{"compound": "Bi₃AsS₆", "space_group": "P2₁/m, No. 11", "method": "HSE06 + SOC", "intrinsic carrier density at 600 K [cm^-3]": 1.5e+16, "intrinsic carrier density at 900 K [cm^-3]": 5.7e+17}